Simulation summary

## ordered In0.5Ga0.5S (I4/mcm)
r²SCAN+rVV10 results
ρ_calc: 4.54 g/cm^3
cohesive energy Ec: 3.42 eV/atom

## HgBa2CuO4 (P4/mmm), Bi_Hg, substitution level 1/4
PBEsol results
remark: doubtful: it includes the strain energy of another functional's geometry
substitution energy: 0.19 eV

## ordered In0.5Ga0.25Al0.25P (P3m1), (11-20) facet, film 10.1 angstroms in thickness
PBE results
valence band maximum below the vacuum level: 5.41 eV

## ordered Zn2NI0.5Cl0.5 (Pmn21)
DD-RSH-CAM with spin-orbit coupling results
calculated bandgap: 3.89 eV